According to DFT-r2SCAN, Bi₂In₂S₅O (P1) (biaxially strained by -2.25% in the (010) plane) has a longest O bond length in the first coordination shell of 2.309 Å and a strain component in the direction normal to (010) of 2.854 %.